Calculated properties

At the DFT (r2SCAN) level, Ba₃Rh(CN)₃ (P6₃/m) shows a mean on site force constant (Ba) of 74 N/m, a mean on site force constant (Rh) of 349 N/m, a mean on site force constant (C) of 526 N/m and a mean on site force constant (N) of 421 N/m.
According to DFT (r2SCAN), Zr₂W₂Mn₃ (P6/mmm) has a largest atomic moment of 2.99 μB, a magnetisation of 0.00 T, a size of the spin polarisation at Fermi level of 0.00 % and a lead of parallel spins over the best other order of -150 meV per magnetic atom.
According to r²SCAN+U shifted to the HSE06 gap, KBaFeF₆ (P312) has a refractive index at 589 nm (across c) of 1.47 and a refractive index at 589 nm (along c) of 1.46.
At the r²SCAN shifted to the HSE06 gap level, K₇Au₃O₂ (I4/mmm) shows a theoretical onset above band gap of 0.07 eV, an onset of direct absorption at 10 per μm of 2.55 eV, a direct absorption at 589 nm of 6.7 per μm and an efficiency of an ideal solar cell 0.5 μm thick by direct absorption of 27.7 %.
At the HSE06+SOC level, hole transport in Bi₂O₂S (P3̄m1) shows a highest power factor over relaxation time (300 K) of 23 ×10¹⁰ W/(m K² s), a highest power factor over relaxation time (600 K) of 58 ×10¹⁰ W/(m K² s) and a highest power factor over relaxation time (900 K) of 82 ×10¹⁰ W/(m K² s).
According to BLYP, IrPtSn₄ (P4/mmm) has a density of states within about 0.2 eV of the Fermi level of 0.257 states/eV per atom.
According to r²SCAN+rVV10, Hg₂NbBr₅ (I4mm) has a field gradient Vzz (Nb) of 18.2 ×10²¹ V/m², a field gradient's asymmetry (Nb) of 0.00, a quadrupole coupling size (Nb) of 141 MHz and a highest NQR line (Nb) of 23.4 MHz.
According to DFT (r2SCAN), Dy₃CuGeS₇ (P6₃) has a field gradient Vzz (Cu) of 9.23 ×10²¹ V/m², a field gradient's asymmetry (Cu) of 0.00, a quadrupole coupling size (Cu) of 49.1 MHz, a highest NQR line (Cu) of 24.5 MHz, a field gradient Vzz (Ge) of -1.92 ×10²¹ V/m² and a field gradient's asymmetry (Ge) of 0.00.